Simulation summary

cubic strontium disilicide (SrSi2) (P4332) / PBE / unit cell volume 282.9 Å³ / number of formula units Z 4
orthorhombic Mg2HfIn3 (Cmmm) / r2SCAN / unit cell volume 257.8 Å³ / number of formula units Z 2
trigonal Ni2Be3Si (P3m1) / r2SCAN / unit cell volume (Z = 1) 55.44 Å³ / volume per atom 9.240 Å³
Ti2MoS5Se (P3m1) / LDA / unit cell volume 156.3 Å³ / number of atoms in the cell 9 / volume per atom 17.37 Å³
orthorhombic Sc3Cu (Pnma) / PET-OMat-S+D3(BJ) (machine-learned potential) (remark: doubtful) / unit cell volume (Z = 4) 316.3 Å³
tetragonal CsLiCl2 (P4/nmm) / PBEsol / unit cell volume 219.4 Å³ / number of atoms in the cell 8 / volume per atom 27.42 Å³
monoclinic MgPd3N3F3 (Pm) / PBE / unit cell volume 136.8 Å³ / number of formula units Z 1
tetragonal TiW2Al5 (P4/mmm) / MACE-MPA-0 (machine-learned potential) / unit cell volume 119.4 Å³ / number of atoms in the cell 8 / volume per atom 14.92 Å³
trigonal ScCu2GaO4 (P-3m1) / MACE-MPA-0 (machine-learned potential) / unit cell volume 99.35 Å³ / number of atoms in the cell 8 / volume per atom 12.42 Å³
zinc-blende cadmium selenide (F-43m) / Stillinger-Weber (force field) / unit cell volume (Z = 4) 221.4 Å³
cubic KLaTa2O6 (Fm-3m) / r2SCAN / unit cell volume 521.7 Å³ / number of atoms in the cell 40
rhombohedral Ca2AcBiO6 (R3) / r2SCAN / unit cell volume (hexagonal axes) 470.4 Å³ / number of atoms in the cell 30
hexagonal BaAlSi (P-6m2) / r2SCAN / unit cell volume 83.67 Å³ / number of formula units Z 1
tetragonal ScAg2 (I4/mmm) / r²SCAN+rVV10 / unit cell volume 109.6 Å³ / number of atoms in the cell 6
orthorhombic YMoN3 (Ama2) / PBEsol / unit cell volume (20 atoms) 287.0 Å³
Janus SnSSe (P3m1) / LDA / unit cell volume 68.76 Å³ / number of formula units Z 1
tetragonal CaInN (P4/nmm) / r2SCAN / unit cell volume (Z = 2) 109.5 Å³
triclinic Si3GeTe4I4 (P1) / HSE06+D3(BJ) / unit cell volume 401.3 Å³ / number of atoms in the cell 12
otavite (cadmium carbonate) / r2SCAN / unit cell volume (hexagonal axes) 345.0 Å³ / number of formula units Z 6 / volume per atom 11.50 Å³
monoclinic Tl6ClBr5 (C2/m) / r2SCAN / unit cell volume (Z = 2) 751.6 Å³ / volume per atom 31.32 Å³
tetragonal V3Re5 (P4/mmm) / PET-OMat-S (machine-learned potential) / unit cell volume 114.5 Å³ / number of atoms in the cell 8 / volume per atom 14.31 Å³
LuZr2N3 (Immm) / r2SCAN / unit cell volume 148.9 Å³ / number of atoms in the cell 12
SrH2PbO2Br2 (Cm) / HSE06 / unit cell volume (16 atoms) 319.3 Å³
chalcopyrite silver indium sulfide / r2SCAN / unit cell volume (Z = 4) 394.0 Å³
orthorhombic V2TiO5 (Cmcm) / PBEsol / unit cell volume (Z = 4) 352.3 Å³ / volume per atom 11.01 Å³
hexagonal Mn2SbAs (P-6m2) / r2SCAN / unit cell volume 78.48 Å³ / number of formula units Z 1 / volume per atom 19.62 Å³
orthorhombic Ta5Si (Cmmm) / rev-vdW-DF2 / unit cell volume 206.5 Å³ / number of atoms in the cell 12 / volume per atom 17.21 Å³
B2 PdIn / AM05 / unit cell volume 34.12 Å³ / number of atoms in the cell 2
monoclinic C9H4ClN3S2 (P21/c) / r²SCAN+D3(BJ) / unit cell volume (76 atoms) 960.5 Å³
orthorhombic HgZn3Se2Te2 (Pmm2) / r2SCAN / unit cell volume 216.3 Å³ / number of formula units Z 1
tetragonal Rb2CuAuCl6 (I4/mmm) / PBEsol / unit cell volume (20 atoms) 513.1 Å³ / volume per atom 25.65 Å³
monoclinic Mo2TeS3 (Cm) / PET-OMAD-S+D3(BJ) (machine-learned potential) / unit cell volume (24 atoms) 432.1 Å³ / volume per atom 18.00 Å³